Calculated properties

Crystal & Symmetry & Case & Functional & Result \\
\hline
orthorhombic CaSO$_{4}$ (010)/ferroelectric orthorhombic ZrO$_{2}$ (100) stack & - & - & r²SCAN+rVV10 with HSE06 band edges & valence offset (film less substrate) -0.517 eV; conduction offset (film less substrate) 2.20 eV \\
Bi$_{2}$TeO$_{6}$ & P2$_{1}$/c & tellurium-site antimony (Sb$_\text{Te}$) & DD-RSH-CAM & transition level above valence band (+1/0) 1.57 eV; transition level below conduction band (+1/0) 4.52 eV; transition level above valence band (0/-1) 1.74 eV; transition level below conduction band (0/-1) 4.35 eV \\
CoFr$_{3}$Br$_{5}$ & I4/mcm & - & r²SCAN+U+rVV10 & magnetisation 0.098 T \\
ErCuAs2 & P4/nmm & - & r2SCAN & resistivity times mean free path along worst axis 276 ×10⁻¹⁶ Ω m² \\